Compound & Space group & Theory & Result \\
\hline
SbInO$_{3}$ & R3c, rhombohedral & DFT (r2SCAN) & cell volume V (hexagonal axes) 473.8 Å³; number of atoms in the cell 30 \\
NbIr2 & Cmcm & DFT (PBEsol) & volume of the conventional unit cell (Z = 4) 180.9 Å³; volume per atom 15.07 Å³ \\